Computed values

Task: estimate the the RPA on formation and cohesion (on r²SCAN's orbitals) result for SbPO2F6 (P-1, #2).
Answer: atomisation energy per atom within the random phase approximation (RPA) 3.90 eV per atom and formation energy E_f at the RPA level -2.36 eV per atom

Q: What does the RPA on formation and cohesion (on r²SCAN's orbitals) give for YFe4Ge2 (P42/mnm, #136)?
A: The atomisation energy per atom within the random phase approximation (RPA) is 4.41 eV per atom and the formation energy E_f at the RPA level is -0.285 eV per atom.

Task: estimate the the RPA on formation and cohesion (on r²SCAN's orbitals) result for ZrTiAs (I4/mmm, #139).
Answer: atomisation energy per atom within the random phase approximation (RPA) 5.50 eV per atom

Q: What does the RPA on formation and cohesion (on r²SCAN's orbitals) give for AgCuCdGeSe4 (I-4, #82)?
A: The atomisation energy per atom within the random phase approximation (RPA) is 2.93 eV per atom and the formation energy E_f at the RPA level is -0.39 eV per atom.